Computed values

Q: What does GW (G0W0 from r2SCAN) give for monoclinic Ag2In2SiS6 in #9?
A: The theoretical band gap is 2.3 eV.
As measured, it has a band gap of 2.41 eV (monoclinic).

Q: What does DFT (LDA) give for zinc-blende BeSe in F-43m (-1% biaxial strain in the (111) plane)?
A: The hole mass (harmonic mean over directions) is 0.345 m_e.

Q: What does r2SCAN+rVV10 give for the TaC (100) (Fm-3m)/ZnS (110) (F-43m) interface?
A: The shortest distance across is 2.26 Å and the interface dipole is -1.08 eV.

Task: estimate the DFT-r2SCAN result for the (31-42) facet of rhombohedral NiSc7Cl12 in #148 (top layer Sc, then NiSc5Cl12).
Answer: outer atoms move out from slab middle (Sc) -0.30 Å

Q: What does r2SCAN+rVV10 with HSE06 band edges give for a N_Se center in monoclinic silicon(IV) selenide in #14 (on the 4e position, fractional coordinates 0.42, 0.17, 0.4) (remark: further charges may be stable)?
A: The transition level above valence band (0/-1) is 0.82 eV and the transition level below conduction band (0/-1) is 2.26 eV.

Q: What does DFT-r2SCAN give for tetragonal Ag9In2Ga in #123?
A: The electrons per atom (filled shells, Ga 4s) is 1.5, the band centre from the Fermi level (filled shells, Ga 4s) is -6.36 eV, the electrons per atom (filled shells, Ga 4p) is 2.5 and the band centre from the Fermi level (filled shells, Ga 4p) is -3.31 eV.

Task: estimate the DFT-r2SCAN result for orthorhombic La3CBi in #65 (remark: the magnetic order is undecided).
Answer: magnetic moment 0.1 μB/atom

Task: estimate the DFT-r2SCAN result for orthorhombic CaPtPb2O6 in #65 (pressurized to 2.5 GPa).
Answer: volume 14 Å³/atom